Computed values

Q: What does r2SCAN give for Sc₄NiPt (I422)?
A: The magnetic moment per formula unit is 1.9 μB.

Q: What does r2SCAN give for Mo₂CoNi₄Cu (P4/mmm) (remark: another spin order may be lower)?
A: The total spin moment is 4.22 μB/formula unit.

Task: estimate the r2SCAN+U result for ZnAl2SiO6 (R3).
Answer: total spin moment 0.00 μB per formula unit

Q: What does r2SCAN give for CeRu2Zn5 (Immm)?
A: The total spin moment is 0.00 μB per formula unit.

Q: What does HSE06 give for FeCo₅Pd₂ (P3m1) (remark: doubtful: the cells may be in different spin or electronic states, so their differences needn't come from the stated change; another spin order may be lower)?
A: The net magnetic moment is 13.16 μB/formula unit.

Task: estimate the r2SCAN result for Ta2WH2 (Imm2).
Answer: total magnetic moment 0.00 μB/formula unit

Task: estimate the r2SCAN+D4 result for CoP (Pnma).
Answer: total magnetic moment 0.29 μB per formula unit

Q: What does SCAN give for WCrO₆ (P4/mmm) (remark: doubtful: the run may have ended in a false, metastable or unconverged electronic or spin state)?
A: The magnetic moment is 0.01 μB per formula unit.